Compound, Symmetry, Case, Functional, Remark, Result
hexagonal perovskite Ba5Ta4O15, -, H_i, DD-RSH-CAM, further charges may be stable, (+/−) CTL above the VBM 5.05 eV; (+/−) CTL below the CBM 0.59 eV
silver orthosilicate (Ag4SiO4), P42/n, Ag_i, r2SCAN with HSE06 band edges, -, (+/0) CTL above the VBM 1.61 eV; (+/0) CTL below the CBM 0.24 eV
Ag2Ga2SeS3, C2, Se vacancy, r2SCAN with HSE06 band edges, -, (2+/0) CTL above the VBM 0.70 eV; (2+/0) CTL below the CBM 1.33 eV; (0/−) CTL above the VBM 1.46 eV; (0/−) CTL below the CBM 0.57 eV; (−/2−) CTL above the VBM 1.92 eV; (−/2−) CTL below the CBM 0.11 eV
Zn2SnSiP4, I-4, Al_Sn, r2SCAN with HSE06 band edges, -, (0/−) CTL above the VBM 0.04 eV; (0/−) CTL below the CBM 1.91 eV
ZnBe2Se3, Cc, vanadium on the Zn site, hybrid DFT (HSE06), -, (+/0) CTL above the VBM 1.16 eV; (+/0) CTL below the CBM 2.37 eV; (0/−) CTL above the VBM 3.20 eV; (0/−) CTL below the CBM 0.34 eV
sulvanite-type copper vanadium telluride, -, Mo_V, r2SCAN+rVV10 with HSE06 band edges, further charges may be stable, (+/0) CTL above the VBM 0.78 eV; (+/0) CTL below the CBM 0.32 eV; (0/−) CTL above the VBM 0.93 eV; (0/−) CTL below the CBM 0.16 eV
Y2ZnSe4 spinel, -, V_Se, DD-RSH-CAM, further charges may be stable, (2+/+) CTL above the VBM 1.37 eV; (2+/+) CTL below the CBM 0.06 eV; (+/0) CTL above the VBM 1.42 eV; (+/0) CTL below the CBM 0.01 eV
aluminum nitride (AlN), -, S_N–Y_Al pair, DFT (r2SCAN), at or just beyond a band edge in HSE06, (0/−) CTL above the VBM 4.95 eV
AgAlGe2O6, C2/c, "F_O, site 8f at 0.12 0.11 0.69", r2SCAN with HSE06 band edges, -, (+/−) CTL above the VBM 2.31 eV; (+/−) CTL below the CBM 0.93 eV
zinc oxide (ZnO), -, Ag_Zn–V_O pair, PBE0, -, (2+/+) CTL above the VBM 0.60 eV; (+/−) CTL above the VBM 2.01 eV
cadmium telluride (CdTe), -, P_Te–V_Cd pair, DFT (r2SCAN), P_Te–v_Cd(+3) can rearrange into a lower defect; the host may rearrange around P_Te–v_Cd(+1); P_Te–v_Cd can rearrange into a lower defect, (3+/+) CTL above the VBM 0.13 eV
zinc-blende ZnS, F-43m, Cl on S's site next to Cl on S's site, DFT (r2SCAN), the host may rearrange around Cl_S–Cl_S(0), (2+/0) CTL above the VBM 2.14 eV
amorphous Y–O (40 at.% Y and 60 at.% O), -, "S_O, mean over sites", hybrid DFT (HSE06), this method failed its lab check; a learned potential made the glass; the carrier often lies away from the defect, (0/−) CTL above the VBM 4.79 eV; (0/−) CTL below the CBM 0.36 eV
beta-Si3N4, P63/m, C on Si's site next to a vacancy of Si, PBE0, C_Si–v_Si(+1) can rearrange into a lower defect; the host may rearrange around C_Si–v_Si(+1); C_Si–v_Si can rearrange into a lower defect, (+/0) CTL above the VBM 1.24 eV
Bi3SbTe6, P21/m, "V_Bi, site 2e at 0.42 0.25 0.86", r2SCAN+rVV10 with HSE06 band edges, further charges may be stable, (+/3−) CTL above the VBM 0.45 eV; (+/3−) CTL below the CBM 0.49 eV
sapphire (aluminum oxide), -, F_O–Hf_Al pair, hybrid DFT (HSE06), some electrons of F_O–Hf_Al(-3) may be the host's own, (2−/3−) CTL above the VBM 7.78 eV; (2−/3−) CTL below the CBM 0.32 eV
BaSm2PtO5, P4/mbm, "N_O, site 8k at 0.36 0.86 0.26", r2SCAN with HSE06 band edges, 4f levels left out, (0/−) CTL above the VBM 1.64 eV; (0/−) CTL below the CBM 2.26 eV
AlSiSe3, P-31m, Sb on Se's site, hybrid DFT (HSE06), -, (+/0) CTL above the VBM 1.13 eV; (+/0) CTL below the CBM 1.38 eV; (0/−) CTL above the VBM 1.43 eV; (0/−) CTL below the CBM 1.08 eV
magnesium oxide (MgO), -, N_O–Sc_Mg pair, hybrid DFT (HSE06), -, (2+/+) CTL above the VBM 0.41 eV; (2+/+) CTL below the CBM 6.13 eV; (+/0) CTL above the VBM 1.51 eV; (+/0) CTL below the CBM 5.03 eV
Ag2BeGeSe4, #82, "Ho at the Ag position, site 2c at 0 0.5 0.25", r2SCAN with HSE06 band edges, further charges may be stable; 4f levels left out, (2+/+) CTL above the VBM 1.03 eV; (2+/+) CTL below the CBM 0.66 eV; (+/0) CTL above the VBM 1.13 eV; (+/0) CTL below the CBM 0.56 eV
Y4N2S3, Pnnm, "V_S, site 4g at 0.3 0.8 0", hybrid DFT (HSE06), further charges may be stable, (2+/+) CTL above the VBM 1.93 eV; (2+/+) CTL below the CBM 0.20 eV; (+/0) CTL above the VBM 2.07 eV; (+/0) CTL below the CBM 0.05 eV
RbSn2Br5, I4/mcm, "V_Br, site 16l at 0.16 0.66 0.36", r2SCAN+rVV10 with HSE06 band edges, -, (+/0) CTL above the VBM 2.40 eV; (+/0) CTL below the CBM 0.63 eV
Sc2TeSe2, Immm, H_i, hybrid DFT (HSE06), -, (+/−) CTL above the VBM 1.15 eV; (+/−) CTL below the CBM 0.19 eV
Al4SiO8, C2/m, Si_i, DD-RSH-CAM, -, (−/2−) CTL above the VBM 8.55 eV; (−/2−) CTL below the CBM 0.34 eV